At the DFT-HSE06 level, a boron–lithium defect pair (B_{Mg}–Li_{Mg}) in MgO (remark: shallow levels aren't counted) shows a highest stable charge of 1 e and a lowest stable charge of -1 e.

At the DFT-HSE06 level, a barium–indium defect pair (Ba_{Hf}–In_{Hf}) in monoclinic HfO2 (remark: the host may rearrange around Ba_Hf–In_Hf(0); shallow levels aren't counted) shows a highest stable charge of 0 e.

At the DFT-HSE06 level, a vacancy of O next to a vacancy of O in α-Al2O3 [R-3c] (remark: shallow levels aren't counted) shows a highest stable charge of 4 e.

At the DFT-HSE06 level, a magnesium–fluorine defect pair (Mg_{Ga}–F_{i}) in GaN (remark: Mg_Ga–F_i can rearrange into a lower defect; shallow levels aren't counted) shows a highest stable charge of 0 e and a lowest stable charge of -2 e.

At the DFT-HSE06 level, C on O's site next to interstitial Li in β-Ga2O3 [C2/m] (remark: C_O–Li_i(+5) may not be converged; the host may rearrange around C_O–Li_i(+5); shallow levels aren't counted) shows a highest stable charge of 5 e.

At the DFT-HSE06 level, a calcium–titanium defect pair (Ca_{Zr}–Ti_{Zr}) in monoclinic O2Zr (remark: the host may rearrange around Ca_Zr–Ti_Zr(+1); a lower state of Ca_Zr–Ti_Zr(+1) may be missing; shallow levels aren't counted) shows a highest stable charge of 1 e.

According to DFT-HSE06, a vacancy of Al next to interstitial H in zinc-blende AlAs [F-43m] (remark: v_Al–H_i can rearrange into a lower defect; shallow levels aren't counted) has a highest stable charge of 1 e and a lowest stable charge of -2 e.